First-principles data

A dilute P dopant in monoclinic KSn2Ge3 [C2/m, No. 12] was studied in r²SCAN, where its dilute heat of solution of P equals 0.10 eV, its enthalpy of dissolution per P atom at saturation equals 0.73 eV, its misfit volume of P equals -3.6 Å^3 and its change in heat of solution ΔH_sol on going from the elemental reference to saturation equals 0.62 eV.